Computed values

Electrons in ZnSO4·H2O (C2/c) was studied in HSE06 + spin-orbit coupling, where its (S²σ/τ)_max at T = 300 K equals 2.9 ×10¹⁰ W/(m K² s), its (S²σ/τ)_max at T = 600 K equals 8.2 ×10¹⁰ W/(m K² s) and its (S²σ/τ)_max at T = 900 K equals 15 ×10¹⁰ W/(m K² s).

Within r²SCAN, Pd₄AuIn₃ (P4/mmm, no. 123) is found to have an electric field gradient Vzz at Pd of -3.84 ×10²¹ V/m², an EFG asymmetry parameter η at the Pd site of 0.46, a Pd quadrupolar coupling magnitude of 61.3 MHz and a highest nuclear quadrupole resonance frequency of palladium of 17.7 MHz.

Within r2SCAN+rVV10, Cd₂AsCl₂ (P2₁/c, no. 14) is found to have an energy above the convex hull of 3 meV/atom, a crystal binding energy relative to isolated atoms of 2.58 eV/atom and a mass density of 4.83 g/cm³.

Within r2SCAN+rVV10, NaInSnSe4 (I-4) is found to have a mean atomic volume of 30.7 Å^3/atom.

V₂Pd₈Au (C2/m, no. 12) was studied in r²SCAN, where its second-order elastic constant C11 equals 271 GPa, its second-order elastic constant C12 equals 154 GPa, its second-order elastic constant C13 equals 114 GPa, its second-order elastic constant C22 equals 221 GPa, its second-order elastic constant C23 equals 150 GPa and its second-order elastic constant C33 equals 261 GPa.

Within r²SCAN, HfRh5Al4 (P4/mmm) is found to have a first-neighbor distance r(Rh–Al) of 2.56 Å and a first-neighbor distance r(Hf–Rh) of 2.84 Å.

The point defect Pt_{Ni} in Ni₂SiO₄ (Fd3̄m, no. 227) (substituted fraction x = 1/8) was studied in PBEsol+DMFT, where its largest long-lived d-shell local moment in the paramagnetic state equals 1.896 μB and its max. instantaneous d moment equals 1.924 μB.

ScPt12Sn3 (P4/mmm) was studied in r²SCAN, where its Fermi-level DOS projected onto Sc 3d orbitals (per eV per Sc atom) equals 0.071, its Fermi-level DOS projected onto Pt 5d orbitals (per eV per Pt atom) equals 0.49, its Fermi-level DOS projected onto Sn 5s orbitals (per eV per Sn atom) equals 0.019 and its Fermi-level DOS projected onto Sn 5p orbitals (per eV per Sn atom) equals 0.060.

Within r²SCAN, HfNb2Cr8Al (R3m) is found to have a smallest chromium–chromium separation d_min of 2.43 Å, a first-neighbor distance r(Hf–Cr) of 2.83 Å, a first-neighbor distance r(Nb–Cr) of 2.84 Å and a first-neighbor distance r(Cr–Al) of 2.86 Å.

Within r²SCAN, CdZn₂In₂O₆ (R3m, no. 160) (-3% (112̄0) biaxial strain) is found to have a wavenumber of the lowest-lying optical phonon at the Brillouin zone centre (negative if imaginary) of 36.28 cm^-1.

Within r²SCAN, BaSr2RhO5 (Immm) is found to have a one-dimensional r.m.s. amplitude of vibration of barium atoms at 0 K of 0.039 Å, a one-dimensional r.m.s. amplitude of vibration of strontium atoms at 0 K of 0.037 Å, a one-dimensional r.m.s. amplitude of vibration of rhodium atoms at 0 K of 0.030 Å and a one-dimensional r.m.s. amplitude of vibration of oxygen atoms at 0 K of 0.060 Å.

Hole carriers in Cu₂MoO₄ (Fd3̄m, no. 227) was studied in HSE06 + spin-orbit coupling, where its (S²σ/τ)_max at T = 300 K equals 21 ×10¹⁰ W/(m K² s), its (S²σ/τ)_max at T = 600 K equals 30 ×10¹⁰ W/(m K² s) and its (S²σ/τ)_max at T = 900 K equals 30 ×10¹⁰ W/(m K² s).

ScNiGa₅ (P4/mmm, no. 123) was studied in r²SCAN, where its mean atomic volume equals 16.0 Å^3/atom.

Within r²SCAN, SrPtIrO6 (P312) is found to have a Pugh ratio (K/G) of 2.55, a longitudinal sound velocity of 4.61 km s⁻¹, a vt of 2.34 km s⁻¹, an average acoustic velocity of 2.62 km s⁻¹, a Debye temperature (ΘD) of 323 K and a glass limit of κ_lat of 0.89 W/(m K).

Co₂V₂O₅(SeO₃)₂ (P2₁/m, no. 11) was studied in r2SCAN+U, where its conduction-band effective mass equals 2.40 m_e.

K2DyHoSe4 (P2/m) was studied in r2SCAN+rVV10, where its me* (DOS) equals 1.3 m_e, its electron effective density of states (Nc) at 300 K equals 3.6e+19 per cm³, its splitting between the lowest and second-lowest conduction bands equals 0.00 eV, its hole mass equals 0.69 m_e, its mdh* equals 1.3 m_e and its effective density of states in the valence band at 300 K equals 3.8e+19 per cm³.